{"compound": "Cu16Cd7PtSi8Te8S24", "space_group": "Cm", "method": "r2SCANh", "unit cell volume [Å³]": 2679, "number of atoms in the cell": 128}
{"compound": "Ti2Ni4Al3", "space_group": "P-3m1", "method": "r2SCAN", "unit cell volume [Å³]": 115.9, "number of atoms in the cell": 9}
{"compound": "InAl2As2Sb", "space_group": "Cm", "method": "LDA", "unit cell volume [Å³]": 622.0, "number of atoms in the cell": 24, "volume per atom [Å³]": 25.92}
{"compound": "PtPdNi2Ge4", "space_group": "Pm", "method": "PBE", "unit cell volume [Å³]": 122.7, "number of formula units Z": 1, "volume per atom [Å³]": 15.34}